Q: What does GGA-PBEsol give for cubic AlIrLiTa (space group F-43m) (+4.5% biaxial (001) strain at constant perpendicular cell length)?
A: The lowest optical phonon at the zone centre (negative if imaginary) is 135.1 cm⁻¹.

Q: What does GGA-PBEsol give for tetragonal AlAuNi2 (space group P4/mmm)?
A: The elastic constant C33 is 267.3 GPa, the elastic constant C44 is 127.4 GPa, the Poisson's ratio (Hill average) is 0.299, the longitudinal speed of sound in a polycrystal is 5.278 km/s, the transverse speed of sound in a polycrystal is 2.826 km/s and the elastic Debye temperature is 403.6 K.

Q: What does r2SCAN+rVV10 give for tetragonal GdSi3Zn (space group I4mm)?
A: The density is 5.69 g/cm³, the energy above competing phases is 259 meV/atom, the cohesive energy is 4.27 eV/atom and the states at Fermi level is 0.32 per eV per atom.

Task: estimate the r²SCAN result for tetragonal Li2O4SrZr (space group I-42m).
Answer: hole mass (in the ab plane) 6.2 m_e and hole mass (along c) 2.7 m_e

Q: What does r2SCAN+rVV10 give for cubic Mn2Te4Zn (space group Fd-3m)?
A: The magnetic moment is 1.14 μB per atom.

Task: estimate the HSE06 + SOC result for hole transport in orthorhombic indium(I) iodide (space group Cmcm).
Answer: highest power factor over relaxation time (with a coefficient of at least 100 microvolt per K, 300 K) 7.0 ×10¹⁰ W/(m K² s)

Q: What does r2SCAN+rVV10 give for the orthorhombic AlK2NaP2(011) surface (space group Ibam) (top layer P, then K)?
A: The filled surface states above valence top is 0.15 eV, the empty surface states below conduction bottom is 0.39 eV and the tensile surface stress averaged over directions is 0.1 N/m.

Task: estimate the r2SCAN+rVV10 result for orthorhombic Bi2Ge2S5 (space group Pnma).
Answer: shear modulus 16 GPa and Young's modulus 40 GPa

Task: estimate the r²SCAN result for orthorhombic IrNTa3 (space group Cmcm).
Answer: plasma frequency 3.77 eV, rms Fermi velocity 3.66 ×10⁵ m/s, resistivity times mean free path 13.6 ×10⁻¹⁶ Ω m², lowest plasma frequency 3.30 eV, highest plasma frequency 4.05 eV and resistivity times mean free path along best axis 11.8 ×10⁻¹⁶ Ω m²

Q: What does r2SCAN+rVV10 give for RaGe3 (space group P63/mmc)?
A: The bulk modulus is 38 GPa.

Q: What does r2SCAN+rVV10 give for tetragonal niobium arsenide (space group I4_1md)?
A: The shear modulus is 99 GPa and the Young's modulus is 250 GPa.

Task: estimate the HSE result for the point defect Sn_{Bi} in half-Heusler BiDyNi (remark: 4f levels left out).
Answer: transition level above valence band (0/-1) 0.01 eV and transition level below conduction band (0/-1) 0.30 eV

Q: What does r2SCAN+U and HSE06 give for monoclinic NbO4V (space group C2/m)?
A: The strongest infrared line is 473 cm-1, the strongest infrared line's intensity is 2607 km/mol, the total infrared intensity is 8828 km/mol and the highest polar longitudinal frequency is 964 cm-1.

Task: estimate the r2SCAN+rVV10 result for KEu2Cl6 (space group P-31m).
Answer: quadrupole coupling size (Cl) 5.80 MHz and highest NQR line (Cl) 2.90 MHz

Task: estimate the r²SCAN result for orthorhombic AsCu3S2Se2 (space group Fmm2).
Answer: mean on site force constant (Cu) 71 N/m, mean on site force constant (As) 167 N/m, mean on site force constant (Se) 122 N/m and mean on site force constant (S) 125 N/m

Q: What does r2SCAN+rVV10 with HSE06 band edges give for P63/mmc Ti2AlN(0001) on P-3m1 CaMg2N2(0001) (remark: this method failed a lab check: a barrier's change between two metals on one substrate)?
A: The electron barrier is 0.70 eV and the hole barrier is 2.61 eV.

Task: estimate the r²SCAN result for hexagonal C2GeNb4Si (space group P-6m2).
Answer: resistivity from phonons at 300 K (in the basal plane) 23.76 μΩ cm, resistivity from phonons at 300 K (along c) 18.04 μΩ cm, electron-phonon coupling constant λ 0.393 and electrons' mean free path at 300 K 7.813 nm

Q: What does r2SCAN with HSE06 band edges give for Au on AlGaAs2(110) (remark: this method failed a lab check: a barrier's change between two contacts on one III–V crystal; this method failed a lab check: a barrier's change between two nitrides or other such compounds on Si or Ge)?
A: The electron barrier is 1.13 eV and the hole barrier is 0.60 eV.

Task: estimate the r²SCAN result for orthorhombic CoNbPd (space group Cmcm).
Answer: states at the Fermi level 0.56 per eV per atom

Q: What does LDA give for orthorhombic C3Pb3Si2 (space group Fmm2) (remark: doubtful: it includes the strain energy of another functional's geometry)?
A: The formation energy is 0.82 eV per atom.

Q: What does GGA-PBEsol give for orthorhombic CoInNiSb (space group Pmma) (+3% biaxial (100) strain at constant perpendicular cell length)?
A: The density of states within about 0.2 eV of the Fermi level is 0.727 states/eV per atom, the spin polarisation near the Fermi level is -33.14 %, the largest spin moment on one atom is 0.863 μB, the energy relative to the unstrained cell is 22.41 meV/atom and the mean in-plane stress, positive in tension is 6.833 GPa.

Task: estimate the r²SCAN result for tetragonal FeZr2 (space group I4/mcm).
Answer: interband ε2 (0.5 eV) 101, interband ε2 (0.75 eV) 77, interband ε2 (1 eV) 53, interband ε2 (1.25 eV) 37, interband ε2 (1.5 eV) 30 and interband ε2 (2 eV) 21

Q: What does r²SCAN give for monoclinic ZrO2 (space group P21/c)?
A: The highest phonon frequency is 805 cm-1, the highest longitudinal phonon frequency at gamma is 805 cm-1, the mean phonon frequency is 375 cm-1, the Debye temperature of the mean phonon frequency is 719 K, the widest phonon gap is 0 cm-1 and the zero point energy is 69.7 meV/atom.
In the lab, ZrO2 (fluorite, Fm-3m) shows a zone-centre LO phonon of 680 cm⁻¹.

Task: estimate the HSE result for TlBiP2S6 (space group P21).
Answer: electronic permittivity 6.26, refractive index 2.50, birefringence 0.072, reflectance below the gap 0.184 and electronic polarisability 38.0 Å³ per formula unit

Task: estimate the r²SCAN result for FeSi-type GeRu (at a temperature of 600 K).
Answer: lattice thermal conductivity 4.4 W/(m K), isotopically pure lattice thermal conductivity 4.5 W/(m K), lattice thermal conductivity in 100 nm grains 3.4 W/(m K), lattice thermal diffusivity 1.6 mm²/s, isochoric heat capacity 2.84 MJ/(m³ K) and heat capacity weighted anharmonic linewidth percent of frequency 1.6

Q: What does r2SCAN shifted to the HSE06 gap give for trigonal CsF6RbTi (space group P312)?
A: The refractive index at long wavelengths is 1.43, the electronic permittivity is 2.04, the refractive index at 589 nm is 1.44, the birefringence at long wavelengths is 0.011, the birefringence at 589 nm is 0.011 and the Abbe number is 59.

Task: estimate the r2SCAN+rVV10 result for NbIrTe4 (2L) (remark: this method failed a lab check: work of separation).
Answer: work of separation 0.363 J/m²

Task: estimate the SevenNet-0 (machine-learned potential) result for In3Al4As4Sb3 (space group R3m) (remark: without LO-TO splitting).
Answer: highest zone-center phonon 316 cm⁻¹

Q: What does r2SCAN+rVV10 give for rhombohedral plutonium triiodide (space group R-3)?
A: The volume is 44.4 Å³ per atom.

Task: estimate the r²SCAN result for Ca2GaRhO5 (space group Cmc21).
Answer: rms displacement at 298 K (Rh, a) 0.053 Å, rms displacement at 298 K (Rh, b) 0.053 Å, rms displacement at 298 K (Rh, c) 0.065 Å, rms displacement at 298 K (O, a) 0.078 Å, rms displacement at 298 K (O, b) 0.072 Å and rms displacement at 298 K (O, c) 0.083 Å

Q: What does r²SCAN give for hexagonal Al9CaNi (space group P6_3/mmc)?
A: The percent change of axes for 1 percent of volume (a) is 0.38 and the percent change of axes for 1 percent of volume (c) is 0.23.

Q: What does r2SCAN+rVV10 give for monoclinic Cl3INa4 (space group P2/c)?
A: The mean Bader basin volume (Na) is 9.4 Å³, the mean Bader basin volume (I) is 48.9 Å³ and the mean Bader basin volume (Cl) is 36.3 Å³.